Calculated properties

Q: What does r²SCAN+U give for CdNiO₇P₂ (space group C2)?
A: The total spin moment is 0.00 μB/formula unit.

Task: estimate the DFT-r2SCAN result for BeCsO₄P (space group P6₃mc).
Answer: total magnetic moment 0.00 μB/formula unit

Task: estimate the DFT-r2SCAN result for niobium iron boride (NbFe₄B₂) (space group Cmmm).
Answer: total magnetic moment per formula unit 9.4 μB

Q: What does DFT-r2SCAN give for Sc2CuGe (space group P21/m)?
A: The net magnetic moment is 0.81 μB per formula unit.

Q: What does DFT-PBEsol give for Fe₂RuAl₃ intermetallic (space group P4/mmm) (remark: other calculations of this phase find no net moment)?
A: The magnetic moment per formula unit is 1.61 μB.

Q: What does r²SCAN+U+rVV10 give for FeO₅PdSb (space group Imma)?
A: The magnetic moment is 0.00 μB per formula unit.

Task: estimate the LDA+U result for ClCoF (space group P2₁/m) (remark: another spin order may be lower).
Answer: net magnetic moment per formula unit 3.0 μB

Task: estimate the DFT-PBEsol result for FeNi₅ intermetallic (space group P4/mmm) (remark: another spin order may be lower).
Answer: magnetic moment 5.60 μB/formula unit

Task: estimate the DFT-r2SCAN result for strontium indium ruthenium oxide (SrInRuO₅) (space group P2₁/c).
Answer: net moment per formula unit 0.00 μB

Task: estimate the DFT (LDA) result for VCrF6 (space group R-3).
Answer: total magnetic moment per formula unit 5.00 μB

Task: estimate the r²SCAN+U result for lutetium tungsten oxide (LuW₁₅O₄₈) (space group P1) (remark: the magnetic order is undecided).
Answer: net moment per formula unit 1.96 μB

Q: What does vdW-DF3-opt2 give for cesium gadolinium mercury selenide (CsGdHgSe₃) (space group Cmcm)?
A: The magnetic moment per formula unit is 7.00 μB.

Q: What does r²SCAN+rVV10 give for HgCdTeSe (space group I212121)?
A: The magnetic moment per formula unit is 0.00 μB.

Q: What does r²SCAN+rVV10 give for Y4AlSe3 (space group Pm-3m)?
A: The magnetic moment is 0.00 μB per formula unit.

Q: What does r²SCAN+rVV10 give for lanthanum cobalt antimonide (La₂CoSb₃) (space group P2₁/m) (remark: the magnetic order is undecided)?
A: The total spin moment is 1.9 μB per formula unit.

Q: What does DFT-r2SCAN give for C₂GeSV₄ (space group P-6m2)?
A: The total magnetic moment per formula unit is 0.00 μB.